r2SCAN run on MgYPt2, (110)-oriented slab, around 7 angstroms thick, outermost magnesium swapped out for indium finished: theoretical bandgap energy = 0.00 eV
r2SCAN run on Zn(AsF6)F (Imma) finished: electron–LO-phonon coupling constant α_e = 5.35, stabilisation energy of the electron polaron = 224 meV, m*_pol (electron) = 3.5 m0, hole Fröhlich parameter α_h = 10.2, effective LO phonon energy ħω_LO = 39 meV
r2SCAN run on Mg2STe (P3m1), -3% uniaxial strain along [0001], other dimensions held finished: lowest zone-center optical phonon frequency (negative if imaginary) = 30.57 1/cm
HSE06 with spin–orbit coupling run on half-Heusler HfIrBi (F-43m), holes in the valence band finished: Seebeck coefficient S at room temperature and doping concentration 1e+18 cm⁻³ = -13 μV/K, Seebeck coefficient S at room temperature and doping concentration 1e+19 cm⁻³ = 175 μV/K, Seebeck coefficient S at room temperature and doping concentration 1e+20 cm⁻³ = 103 μV/K, Seebeck coefficient S at room temperature and doping concentration 1e+21 cm⁻³ = 36 μV/K
r2SCAN run on Mg2Pd3Sn2 (R3m) finished: free-carrier plasma frequency = 5.77 eV, r.m.s. Fermi speed = 7.76 ×10⁵ m/s, product of electrical resistivity ρ and carrier mean free path λ = 12.5 ×10⁻¹⁶ Ω m², minimum plasma frequency = 5.13 eV, maximum plasma frequency = 6.07 eV, ρ × λ (best axis) = 11.7 ×10⁻¹⁶ Ω m²
HSE06 run on Sm2(Se2O5)2(SeO3) (P21/c) (remark: 4f levels left out) finished: theoretical min. direct gap = 5.14 eV
r2SCAN run on La2GaSn (P21/m) finished: d_NN(Ga–Sn) = 2.80 Å, d_NN(La–Ga) = 3.25 Å
r2SCAN run on ZnMnSe2 (R3m) finished: Curie–Weiss temperature = -485 K
r2SCAN run on Mo2GaC (P-6m2), +2.25% shear strain between [1-100] and [11-20] finished: mean carrier speed at the Fermi energy = 3.805 10⁵ m/s, energy relative to the unstrained structure = 1.882 meV/atom, shearing stress = 1.843 GPa
r²SCAN shifted to the HSE06 gap run on α-Li7VN4 finished: refractive index n (λ → ∞) = 2.19, ε_inf = 4.82, real refractive index (589 nm) = 2.29, Δn (long-wavelength limit) = 0.043, birefringence at a wavelength of 589 nm = 0.051, Abbe's number = 18
r²SCAN+rVV10 run on Sc2S2IBr (Pmm2) finished: mean Sc Bader volume = 10.3 Å^3, mean S Bader volume = 29.1 Å^3, mean I Bader volume = 47.4 Å^3, mean Br Bader volume = 38.2 Å^3
r²SCAN with HSE06 band edges run on Ag2B2SeS3 (C2), point defect Va_S, Wyckoff 4c, x = 0.26, y = 0.22, z = 0.35, in the chemical potential limit that most favors the defect finished: E_form at the VBM (q = +2) = -0.09 eV, E_form at the VBM (q = +1) = 1.12 eV, E_form at the VBM (q = 0) = 1.58 eV, E_form at the VBM (q = -1) = 3.59 eV, E_form at the VBM (q = -2) = 5.89 eV